Computed values

compound, symmetry, case, method, result
tetragonal Al2CaTe4, P4/nbm, "interstitial hydrogen (H_{i}), in the growth that favours it most", r²SCAN+rVV10 with HSE06 band edges, defect formation energy at mid-gap 1.88 eV
monoclinic B10Cs2Na2O17, C2/c, -, r2SCAN, C11 68.8 GPa; C12 6.0 GPa; C13 29.7 GPa; C22 128 GPa; C23 17.8 GPa; C33 86.0 GPa
Pd8GaAl2, C2/m, -, r2SCAN, Pd 4d partial density of states at the Fermi level per eV per Pd atom 0.25; Ga 4s partial density of states at the Fermi level per eV per Ga atom 0.085; Ga 4p partial density of states at the Fermi level per eV per Ga atom 0.33; Al 3p partial density of states at the Fermi level per eV per Al atom 0.33
triclinic ordered Hf0.75Zr0.25O2, P1, "nitrogen-for-oxygen substitution (N_{O}), site 1a at 0.81 0.75 0.74, in the growth that favours it most", r²SCAN with HSE06 band edges, formation energy E_f of the defect with charge +3 for a Fermi level at the top of the valence band -1.90 eV; formation energy E_f of the defect with charge +2 for a Fermi level at the top of the valence band -0.89 eV; formation energy E_f of the defect with charge 0 for a Fermi level at the top of the valence band 2.27 eV; formation energy E_f of the defect with charge -1 for a Fermi level at the top of the valence band 3.90 eV